Crystal; Space group; Theory; Result
KReCl6; F-43m; r²SCAN+rVV10; rhenium site moment 1.24 μ_B
Co1 In1 Ni14; Amm2; r²SCAN; "cobalt site moment 1.83 μ_B; indium site moment -0.03 μ_B"
Ir2 Ni1 Rh1; I-4m2; r²SCAN; "nickel site moment 0.71 μ_B; rhodium site moment 0.19 μ_B"
SrFe4P12; Im-3; r²SCAN; "strontium site moment -0.03 μ_B; iron site moment 0.41 μ_B"
B2 K2 O6 Pu1; R-3m; r²SCAN; plutonium site moment 3.56 μ_B
Ag2 Ca1 Cr1 F8; P2/m; r²SCAN+U; "silver site moment -0.31 μ_B; chromium site moment 2.38 μ_B"
Co9 La1 Zr2; R-3m; r²SCAN; "lanthanum site moment -0.23 μ_B; zirconium site moment -0.43 μ_B"
Cr1 Mn1 Na2 Se4; P2/m; r²SCAN; "manganese site moment 4.01 μ_B; chromium site moment 2.95 μ_B"
NiCl6F2; C2/m; r²SCAN+U+rVV10; nickel site moment 1.58 μ_B
Gd1 O4 Pu1; I41/amd; r²SCAN; "gadolinium site moment 6.87 μ_B; plutonium site moment 2.96 μ_B; oxygen site moment -0.07 μ_B"
Mn1 S12 Ti6; C2/m; r²SCAN; manganese site moment 4.12 μ_B
F10 O1 Sr2 V2; Cmce; r²SCAN+U; oxygen site moment -0.08 μ_B
Au2 Fe1 Rh1; P4mm; r²SCAN; "iron site moment 3.31 μ_B; rhodium site moment 0.84 μ_B"
Ge1 In1 Sr4; C2/c; r²SCAN; indium site moment 0.14 μ_B
V2Rh3Pt4; C2/m; r²SCAN; vanadium site moment 0.72 μ_B
Hf1 K4 Pu3 Te8; R-3m; r²SCAN+rVV10; "plutonium site moment 5.15 μ_B; hafnium site moment 0.09 μ_B"